Crystal, Space group, System, Method, Remark, Result
ScLu₃O₆, No. 148, "lutetium self-interstitial (Luᵢ), growth conditions giving the lowest defect formation energy", r²SCAN with HSE06 band edges, -, "defect formation energy ΔH_D,q (q = -3, E_F = E_V) 23.28 eV"
Zr₇Sr₂O₁₆, No. 148, "chlorine incorporated on the oxygen sublattice (ClO), 18f site at (0.01, 0.28, 0.96), most favorable growth conditions for the defect", r²SCAN with HSE06 band edges, -, "defect formation energy ΔH_D,q (q = +1, E_F = E_V) -1.81 eV; defect formation energy ΔH_D,q (q = -1, E_F = E_V) 7.12 eV"
Ba4Ga2O7, P21/c, "interstitial H, in the growth that favours it most", r²SCAN with HSE06 band edges, -, "defect formation energy ΔH_D,q (q = +1, E_F = E_V) -1.87 eV; defect formation energy ΔH_D,q (q = -1, E_F = E_V) 4.83 eV"
CuPt-ordered Ga₂AsP, -, "arsenic antisite on the gallium site (AsGa), lattice site 3a (0 0 0), growth environment most favourable for its incorporation", r²SCAN with HSE06 band edges, -, "defect formation energy ΔH_D,q (q = -4, E_F = E_V) 10.13 eV"
Ti₂BaF₁₀, No. 15, "barium self-interstitial (Baᵢ), growth conditions giving the lowest defect formation energy", r²SCAN with HSE06 band edges, further charges may be stable, "defect formation energy ΔH_D,q (q = +2, E_F = E_V) -6.42 eV; defect formation energy ΔH_D,q (q = +1, E_F = E_V) -2.49 eV"
ZnCdSe₂, No. 156, "chromium incorporated on the zinc sublattice (CrZn), growth conditions giving the lowest defect formation energy", r²SCAN+rVV10 with HSE06 band edges, -, "defect formation energy ΔH_D,q (q = +2, E_F = E_V) 0.39 eV; defect formation energy ΔH_D,q (q = +1, E_F = E_V) 0.19 eV; defect formation energy ΔH_D,q (q = 0, E_F = E_V) 0.72 eV; defect formation energy ΔH_D,q (q = -1, E_F = E_V) 2.48 eV"
Ga₂CaAs₂, No. 166, "silicon incorporated on the arsenic sublattice (SiAs), growth conditions giving the lowest defect formation energy", r²SCAN with HSE06 band edges, -, "defect formation energy ΔH_D,q (q = 0, E_F = E_V) 0.07 eV; defect formation energy ΔH_D,q (q = -1, E_F = E_V) 0.07 eV"
Cd₂MgSe₂S, No. 36, "sulfur antisite on the selenium site (SSe), growth conditions giving the lowest defect formation energy", r²SCAN+rVV10 with HSE06 band edges, -, "defect formation energy ΔH_D,q (q = 0, E_F = E_V) 0.00 eV"
Ge₄Se₉, No. 29, "bromine incorporated on the selenium sublattice (BrSe), lattice site 4a (0.15 0.34 0.48), growth environment most favourable for its incorporation", r²SCAN+rVV10 with HSE06 band edges, -, "defect formation energy ΔH_D,q (q = +1, E_F = E_V) 0.44 eV; defect formation energy ΔH_D,q (q = 0, E_F = E_V) 1.70 eV; defect formation energy ΔH_D,q (q = -1, E_F = E_V) 2.96 eV"
orthorhombic-I ZrO₂, No. 61, "interstitial hydrogen (Hᵢ), growth conditions giving the lowest defect formation energy", r²SCAN with HSE06 band edges, -, "defect formation energy ΔH_D,q (q = +1, E_F = E_V) -2.02 eV; defect formation energy ΔH_D,q (q = -1, E_F = E_V) 6.22 eV"
Cu2HgO4, I41/a, "F on O's site, in equilibrium with the phases into which the crystal would decompose", r²SCAN with HSE06 band edges, further charges may be stable, "defect formation energy ΔH_D,q (q = +1, E_F = E_V) -0.51 eV; defect formation energy ΔH_D,q (q = 0, E_F = E_V) 0.68 eV; defect formation energy ΔH_D,q (q = -1, E_F = E_V) 2.87 eV"
Sr₆CaHfB₆O₁₈, No. 148, "lithium incorporated on the strontium sublattice (LiSr), growth conditions giving the lowest defect formation energy", r²SCAN with HSE06 band edges, further charges may be stable, "defect formation energy ΔH_D,q (q = 0, E_F = E_V) 1.62 eV; defect formation energy ΔH_D,q (q = -1, E_F = E_V) 3.28 eV"
SnBaF₆, No. 148, "oxygen incorporated on the fluorine sublattice (OF), growth conditions giving the lowest defect formation energy", r²SCAN with HSE06 band edges, -, "defect formation energy ΔH_D,q (q = +2, E_F = E_V) -1.12 eV; defect formation energy ΔH_D,q (q = +1, E_F = E_V) 0.10 eV; defect formation energy ΔH_D,q (q = 0, E_F = E_V) 1.95 eV; defect formation energy ΔH_D,q (q = -1, E_F = E_V) 6.51 eV"
monoclinic ScBiO₃, -, "lead incorporated on the bismuth sublattice (PbBi), growth conditions giving the lowest defect formation energy", r²SCAN with HSE06 band edges, -, "defect formation energy ΔH_D,q (q = +1, E_F = E_V) -0.24 eV; defect formation energy ΔH_D,q (q = -1, E_F = E_V) 2.18 eV"
BiLuO₃, No. 15, "chlorine incorporated on the oxygen sublattice (ClO), 8f site at (0.17, 0.46, 0.37), most favorable growth conditions for the defect", r²SCAN with HSE06 band edges, -, "defect formation energy ΔH_D,q (q = +1, E_F = E_V) -0.40 eV; defect formation energy ΔH_D,q (q = 0, E_F = E_V) 2.81 eV; defect formation energy ΔH_D,q (q = -1, E_F = E_V) 6.51 eV"
Pt₃Mg₂O₈, No. 12, "aluminum incorporated on the magnesium sublattice (AlMg), atomic chemical potentials pinned by the products of host decomposition", r²SCAN with HSE06 band edges, -, "defect formation energy ΔH_D,q (q = +1, E_F = E_V) 0.44 eV; defect formation energy ΔH_D,q (q = 0, E_F = E_V) 2.34 eV; defect formation energy ΔH_D,q (q = -1, E_F = E_V) 4.68 eV"